Computed values

Ti10CoSb5 (space group I422)
functional: r²SCAN
maximum spin moment within an atomic sphere: 1.52 μB

Hg$_3$S$_2$Se (space group C2/c, monoclinic), on the lattice of Pb3S2Se
functional: r²SCAN
average nearest-neighbor distance: 2.462 Å
average nearest-neighbor distance at the 6-coordinate Hg site: 3.107 Å

Ag$_3$(SeO$_4$)F (space group P$\bar{4}$3m, cubic)
functional: r²SCAN
1D u$_{rms}$(Ag) at 0 K: 0.058 Å
1D u$_{rms}$(Se) at 0 K: 0.044 Å
1D u$_{rms}$(O) at 0 K: 0.074 Å
1D u$_{rms}$(F) at 0 K: 0.078 Å

Sr$_2$NbN$_3$ (space group C2/c, monoclinic), V$_{\mathrm{N}}$ defect, site 8f at 0.17 0.34 0.37
functional: DD-RSH-CAM
remark: further charges may be stable
(+3/+2) CTL above the VBM: 0.19 eV
(+3/+2) CTL below the CBM: 3.69 eV
(+2/+1) CTL above the VBM: 1.31 eV
(+2/+1) CTL below the CBM: 2.57 eV
(+1/0) CTL above the VBM: 2.84 eV
donor ionization energy (+1/0): 1.04 eV

Ba$_2$Pa(SH)S$_4$ (space group Cmc2$_1$, orthorhombic)
functional: r2SCAN+rVV10
shortest H–S bond length: 1.35 Å
shortest Pa–S bond length: 2.47 Å
shortest Ba–S bond length: 3.09 Å

ScPS$_2$Se$_2$ (space group C2, monoclinic)
functional: WC
mean atomic volume: 23.8 Å^3/atom

HfNiGe (space group P63mc)
functional: PBEsol
lowest zone-centre optic mode frequency (negative when imaginary): 112.9 1/cm

InGa$_6$Sn$_2$ (space group C2/m, monoclinic)
functional: r²SCAN
ħω_p: 5.39 eV
rms band velocity at the Fermi level: 8.47 ×10⁵ m/s
resistivity–mean free path product (ρλ): 15.4 ×10⁻¹⁶ Ω m²
minimum plasma energy ħω_p: 4.66 eV
maximum plasma frequency: 6.45 eV
resistivity–mean free path product along the best axis: 11.4 ×10⁻¹⁶ Ω m²

Na3Nd2DyTe6 (space group C2/m)
functional: r2SCAN+rVV10
electron effective mass: 0.44 m_0

Fm$\bar{3}$m KBr(100) on top of I4/mmm Rb$_2$HgO$_2$(001)
functional: r2SCAN+rVV10 with HSE06 band edges
valence band offset (KBr relative to Rb$_2$HgO$_2$): -1.90 eV
conduction band offset (KBr relative to Rb$_2$HgO$_2$): 0.223 eV

PuHCl$_5$ (space group C2/c, monoclinic)
functional: r2SCAN+rVV10
effective density of states at the valence band edge at 300 K: 2e+20 per cm³
splitting between the top valence band and the next same-spin band: 0.00 eV
energy separation between the spin-up and spin-down valence-band maxima: 0.76 eV

CuBa$_2$Fe$_2$N$_3$ (space group C2/c, monoclinic)
functional: PBEsol
formation energy: -0.55 eV atom⁻¹